DFT results

Compound	Method	Remark	low-frequency dielectric constant
amorphous silicon-nitrogen-hydrogen (53 at.% Si, 11 at.% N and 36 at.% H, 2.211 g/cm3)	r²SCAN	a learned potential made the glass	11.5